Simulation summary

[DFT (r2SCAN)] Ru3Sn7 (space group Im-3m), (111) surface, ending in Sn over Ru3Sn3: tensile surface stress averaged over directions = 0.8 N/m
[DFT (r2SCAN)] Sr₃Ni₄In₂ (space group #12): energy of formation = -0.2 eV/atom
[DFT (r2SCAN)] Ca₃BCNCl₂ (space group #62): electron Frohlich coupling = 2.13, electron polaron binding = 106 meV, electron polaron mass = 1.0 m_e, hole Frohlich coupling = 4.06, hole polaron binding = 205 meV
[RPA+ on HSE06's orbitals] TiO2, Cl migration by the vacancy mechanism, anatase, on O's site, paired with a vacancy of O, charge +3 (remark: The r2SCAN search in 96 sites also met a path whose top is at only about 1.5 eV; this method missed its lab check): migration barrier (in all three dimensions) = 1.79 eV
[DFT (r2SCAN)] SrCoNiSi₂ (space group #119): plasma frequency = 4.24 eV, rms Fermi velocity = 5.28 ×10⁵ m/s, resistivity times mean free path = 15.1 ×10⁻¹⁶ Ω m², lowest plasma frequency = 3.49 eV, highest plasma frequency = 4.57 eV, resistivity times mean free path along best axis = 13.2 ×10⁻¹⁶ Ω m²
[r2SCAN+rVV10] bcc Cr(100) on a stannite Cu₂CdSnTe₄(001) substrate: shortest distance across = 2.52 Å, interface dipole = -0.696 eV
[r2SCAN+rVV10] GaGeSbSe₄ (space group #160), with the lattice vectors of ScGeSbSe₄: lowest optical phonon at the zone centre (negative if imaginary) = 21.54 cm⁻¹
[DFT (PBEsol)] CoPt3 (space group P4/nmm): density of states within about 0.2 eV of the Fermi level = 1.428 states/eV per atom, spin polarisation near the Fermi level = -14.60 %, magnetocrystalline anisotropy (positive for an easy axis) = 0.080 meV/atom, magnetocrystalline anisotropy per volume (positive for an easy axis) = 0.920 MJ/m³, orbital moment of the most magnetic element = 0.058 μB; vs expt.: Co0.25Pt0.75 (alloy, disordered fcc, Fm-3m): magnetic anisotropy constant 0.25 MJ/m³ (perpendicular anisotropy energy, (111)-textured 200 Å-class film grown at 200 °C on Pt underlayer)
[DFT (r2SCAN)] Ca₂ScNi₇P₃ (space group #119): unscreened plasma energy of free electrons = 2.70 eV, least unscreened plasma energy over polarisations = 1.10 eV, lowest plasmon = 16.13 eV, plasmonic quality −ε1/ε2 at 633 nm = 0.22, sunlight absorbed by an opaque piece = 44 %, daylight through a 10 nm film = 30 %
[r2SCAN+rVV10 with HSE06 band edges] cubic YB₁₂(100) on top of cubic MgS(100) (remark: this method failed a lab check: a barrier's change between two metals on one substrate): electron barrier = 1.49 eV, hole barrier = 2.35 eV
[DFT (PBEsol)] MnIr₃ (space group #194) (remark: not the ground state): density of states within about 0.4 eV of the Fermi level = 1.034 states/eV per atom, spin polarisation near the Fermi level = 40.87 %, largest spin moment on one atom = 1.947 μB
[DFT (r2SCAN)] Na₂TiSi₄O₁₁ (space group #87): electron mass (along c) = 0.88 m_e
[DFT (r2SCAN)] AlSnO3 (space group P-31m): field gradient Vzz (O) = 8.83 ×10²¹ V/m², field gradient's asymmetry (O) = 0.46, quadrupole coupling size (O) = 5.46 MHz, highest NQR line (O) = 1.58 MHz
[DFT (r2SCAN)] Nb₂MoIr (space group #123): wavelength (dip in reflectance) = 390 nm, reflectance (dip in reflectance) = 55 %
[DFT (r2SCAN)] AlGaN₂(101̄0) contacted by ZrC: interface energy = 2.03 J/m²
[r2SCAN + spin-orbit coupling] Ag₂SiS₃ (space group #36): undoped Seebeck coefficient with scattering by density of states (900 K) = -929 μV/K